r2SCAN+rVV10 gives Cs3Y3ZrSe8 (space group R-3m, rhombohedral) an electron band mass of 0.68 m0.

Experiment gives In2Se3 (phase not stated) an electron mass of 0.24 m_e. r2SCAN+rVV10 gives In2Se3 (indium sesquiselenide) (space group R-3, rhombohedral) an electron band mass of 0.07 m0.

r2SCAN-L predicts that Sc2GaAlN4 (space group I-4) has an electron band mass of 1.83 m0.

HSE06 gives Be5SSe4 (space group R3m, rhombohedral) an electron band mass of 0.34 m0.

PBEsol gives CaMgSe2 (space group Cmcm, orthorhombic) an electron band mass of 0.23 m0.

r2SCAN predicts that Y2ZnS4 (space group Pnma, orthorhombic) has an electron band mass of 0.76 m0.

r2SCAN predicts that LaCuSnS3 (space group P2_1/m, monoclinic) has an electron band mass of 0.98 m0.

r2SCAN gives SrI2·2H2O (space group C2/c, monoclinic) an electron band mass of 0.30 m0.

r2SCAN+rVV10 gives Cs2CdBr2F2 (space group I4/mmm) an electron band mass of 0.45 m0.

r2SCAN+rVV10 gives KTlCl4 (space group I4_1/a, tetragonal) an electron band mass of 0.74 m0.

MGGAC gives beta-tetrathiafulvalene (C6H4S4) (at 1.5 GPa) (remark: doubtful) an electron band mass of 2.26 m0.

r2SCAN+U gives PbFe3O(PO4)3 (space group P2_1/m, monoclinic) an electron band mass of 4.50 m0.

r2SCAN predicts that Li2Cr2O7·2H2O (space group C2/c, monoclinic) has an electron band mass of 6.70 m0.

r2SCAN predicts that Ag2Zn2F7 (space group P-1, triclinic) has an electron band mass of 5.60 m0.

mBEEF predicts that TeO2 (space group C2/c) (+4.5% shear strain between [100] and [010]) has an electron band mass of 0.50 m0.

r2SCAN gives Ca5Si2N6 (space group C2/m) an electron band mass of 0.98 m0.

LDA gives Ga2SeI4 (space group I4/mmm) an electron band mass of 0.28 m0.

HSE06+D3 predicts that C4F6 (space group R-3m, rhombohedral) (at 6 GPa) (remark: doubtful) has an electron band mass of 3.13 m0.

r2SCAN gives Na4LiCl5 (space group C2/m, monoclinic) an electron band mass of 0.42 m0.

r2SCAN gives BiCo2GaS6 (space group P2_1/m, monoclinic) an electron band mass of 1.30 m0.

r2SCAN+U predicts that Mn2VO6 (space group P4_2/mnm, tetragonal) has an electron band mass of 1.20 m0.

r2SCAN+U+rVV10 predicts that MgCo(OH)2Cl2 (space group P3m1, trigonal) has an electron band mass of 36.00 m0.

HSE06 gives Cs4BeP2 (space group R-3m, rhombohedral) an electron band mass of 0.34 m0.

rVV10 gives C6F4BrNO (space group P2_1, monoclinic) (remark: doubtful: two programs disagree under rVV10) an electron band mass of 2.96 m0.

r2SCAN+rVV10 predicts that GeS (germanium(II) sulfide) (space group R3m, rhombohedral) has an electron band mass of 0.30 m0.

r2SCAN gives LiZnPO4·H2O (space group Pca2_1, orthorhombic) an electron band mass of 0.53 m0.

r2SCAN+rVV10 gives C14H12MnNO3 (space group P-1, triclinic) an electron band mass of 20.00 m0.

HSE06 predicts that BaMgBiH (space group P4/nmm, tetragonal) has an electron band mass of 0.32 m0.

PBEsol predicts that CaTlInPbCl6 (space group R3, rhombohedral) (on the lattice of CaTlInPbBr6) has an electron band mass of 0.95 m0.

r2SCAN predicts that YAgTeSe (space group P2/m) (remark: doubtful) has an electron band mass of 0.36 m0.

r2SCAN predicts that ZrSi2O6 (space group P-31m, trigonal) has an electron band mass of 1.08 m0.

PBEsol+D3 gives Li6Cl2I3Br (space group P1, triclinic) an electron band mass of 0.38 m0.